Calculated properties

- Ta$_{5}$Re$_{2}$Os$_{8}$Al$_{5}$(100) (I4/mmm, #139): r²SCAN work function 4.8 eV
- Ti$_{13}$S$_{24}$(113) (P$\bar{1}$, #2), TiS$_{2}$ (out of Ti$_{7}$S$_{12}$) termination above Ti$_{3}$S$_{7}$ (out of Ti$_{6}$S$_{12}$), Ti$_{6}$S$_{10}$ (out of Ti$_{7}$S$_{12}$) and Ti$_{6}$S$_{12}$: r²SCAN work function 5.4 eV
- Hf$_{2}$Ni$_{2}$Si$_{3}$(010) (Cmcm, #63), non-spin-polarized: r²SCAN work function 4.4 eV
- SrPd$_{4}$In$_{6}$(100) (I$\bar{4}$2m, #121), 10.5 Å slab: WC work function 3.9 eV
- TaSn (P213), (001) surface, 8.1 Å film: r²SCAN work function 4.2 eV
- Nb$_{4}$W$_{5}$(110) (I4/mmm, #139): r²SCAN work function 4.6 eV
- Ti$_{2}$SnN(11$\bar{2}$0) (P6$_{3}$/mmc, #194), 7.8 Å slab: HSE work function 3.6 eV
- Ba$_{2}$CuSn$_{3}$(110) (Fmmm, #69): r²SCAN work function 3.4 eV
- HgGeSe(10$\bar{1}$) (P2$_{1}$/m, #11): r2SCAN+rVV10 work function 4.4 eV
- Hf$_{4}$O(110) (Fdd2, #43), 14.9 Å slab: r2SCAN+rVV10 work function 3.5 eV
- IrCoPtAl(110) (P4mm, #99), 7.8 Å slab: HSE work function 4.8 eV
- Ho4BS3 (Cmmm), (201) surface: r²SCAN work function 2.9 eV
- Ti7SiN8 (Fm-3m), (311) surface, ending in half a plane of Ti over N: r²SCAN work function 2.9 eV
- NaCr$_{3}$Se$_{5}$(130) (Cmcm, #63): r²SCAN work function 4.8 eV
- HfMnP (Pnma), (112) surface: r²SCAN work function 4.0 eV
- NdZn$_{2}$(101) (Imma, #74), Nd termination above Nd: r²SCAN work function 2.6 eV